Computed values

formula; symmetry; theory; Mn²⁺ luminescence energy from r2SCAN+U [eV]
Ca3Ga3TaSi2O14; P321; r2SCAN+U, scaled to measurement; 2.11
zincospiroffite (Zn2Te3O8); -; r2SCAN+U, scaled to measurement; 1.69